First-principles data

* magnetite (Fe₃O₄): DFT (PBEsol) unit-cell volume (56 atoms) 573.3 Å³, volume per atom 10.24 Å³
* Mo3Se3Cl in R-3: r2SCAN+rVV10 unit cell volume (hexagonal axes) 897.1 Å³, number of atoms in the cell 42
* MnO(OH) in Pmn2₁, No. 31: r2SCAN+rVV10 unit-cell volume (8 atoms) 66.40 Å³
* ScTh₂PN₂S in R3m, No. 160: DFT (r2SCAN) cell volume V (hexagonal axes, 21 atoms) 410.8 Å³
* AgCu₂ in I4/mmm, No. 139: r2SCAN+rVV10 conventional cell volume (Z = 2) 79.80 Å³, volume per atom 13.30 Å³
* TiTaMn4 in P-3m1: SevenNet-0 (machine-learned potential) cell volume (12 atoms) 155.4 Å³, volume per atom 12.95 Å³
* NiWO₄ in P2/c, No. 13: HISS (remark: not the ground state) cell volume (Z = 2) 126.9 Å³, volume per atom 10.58 Å³
* TlPuCl₆ in R3̄, No. 148: r2SCAN+rVV10 volume of the conventional unit cell (hexagonal axes, 24 atoms) 732.0 Å³